First-principles data

| formula | symmetry | system | theory | remark | result |
|---|---|---|---|---|---|
| C4H8BF4LiO | #14 | - | r2SCAN+rVV10 | - | hydrostatic pressure coefficient of the energy gap 230 meV/GPa; theoretical hydrostatic deformation potential of the gap (dE_g/dlnV) -2.74 eV; theoretical derivative of the smallest direct gap with respect to ln V -2.74 eV; bulk modulus −V(∂P/∂V) 11.9 GPa |
| ordered In0.2Ga0.8Sb | #160 | at 300 K | r2SCAN+rVV10 | - | upper cut-off frequency enclosing 50% of the integrated spectral thermal conductivity κ(ω) 39 cm-1; upper cut-off frequency enclosing 90% of the integrated spectral thermal conductivity κ(ω) 89 cm-1 |
| Zn3BeSe4 | P-43m | - | DFT (r2SCAN) | signs depend on the cell's orientation | d14 coefficient for second-harmonic generation 14.7 pm/V |
| LiWPt6 | #123 | - | DFT (r2SCAN) | - | λ_dip (reflectance) 670 nm; minimum reflectance of the dip 61 % |